Calculations on LuHf2NbO8 (I-4m2) with MACE-MPA-0+D3(BJ) (machine-learned potential) yield a unit-cell volume of 323.3 Å³, a number of formula units Z of 2 and a volume per atom of 13.47 Å³.

Calculations on monoclinic Ba2Ca2Au3 (No. 12) with DFT-r2SCAN yield a unit-cell volume (Z = 4) of 947.5 Å³ and a volume per atom of 33.84 Å³.

With DFT-r2SCAN, we obtain for tetragonal Li4BaI5 (No. 129) a unit-cell volume of 638.2 Å³, a number of formula units Z of 2 and a volume per atom of 31.91 Å³.

Calculations on SnSF2 (P4/mmm) with DFT-PBEsol yield a unit-cell volume (Z = 1) of 84.41 Å³.

Calculations on NiCu6Ge (Amm2) with DFT-PBEsol yield a unit-cell volume (16 atoms) of 185.8 Å³ and a volume per atom of 11.61 Å³.

With r2SCAN+D4, we obtain for monoclinic Cd(C4H4N2)(SCN)2 (No. 11) a unit-cell volume of 468.2 Å³ and a number of formula units Z of 2.

With DFT-r2SCAN, we obtain for Ta2Zn3Al14Ge (P4/nmm) a unit-cell volume of 630.0 Å³ and a number of formula units Z of 2.

Calculations on rhombohedral Ca2Rh3Zn (No. 166) with DFT-HSE06 yield a unit-cell volume (hexagonal axes) of 319.0 Å³ and a number of formula units Z of 3.